Calculated properties

Q: What does DFT-HSE06 give for Ba2PuOsO6 in Fm-3m, no. 225?
A: The calculated minimum vertical gap between the valence and conduction bands is 0.33 eV.

Q: What does DFT-HSE06 give for Tl2SeBr6 in I4/m, no. 87?
A: The calculated minimum vertical gap between the valence and conduction bands is 2.62 eV, the bandgap calculated with spin–orbit coupling (SOC) is 2.26 eV and the calculated lowest direct energy gap with spin–orbit effects is 2.52 eV.

Q: What does r²SCAN+rVV10 give for Fr2MgSe2 in Ibam, no. 72?
A: The calculated minimum vertical gap between the valence and conduction bands is 2.70 eV, the bandgap calculated with spin–orbit coupling (SOC) is 2.39 eV and the calculated lowest direct energy gap with spin–orbit effects is 2.68 eV.

Q: What does DFT-HSE06 give for Sr2SiO4 in P2_1/m, no. 11?
A: The calculated minimum vertical gap between the valence and conduction bands is 6.25 eV and the bandgap calculated with spin–orbit coupling (SOC) is 5.92 eV.

Q: What does DFT-HSE06 give for NaCeMnWO6 in R3m, no. 160?
A: The calculated minimum vertical gap between the valence and conduction bands is 2.52 eV.

Q: What does optB86b-vdW give for ZnAs in Pbca, no. 61?
A: The calculated minimum vertical gap between the valence and conduction bands is 0.62 eV.

Task: estimate the DFT-r2SCAN result for AcS2 in P4bm, no. 100.
Answer: calculated minimum vertical gap between the valence and conduction bands 1.68 eV

Task: estimate the DFT-HSE06 result for BaFeF5 in C2/c.
Answer: calculated minimum vertical gap between the valence and conduction bands 4.92 eV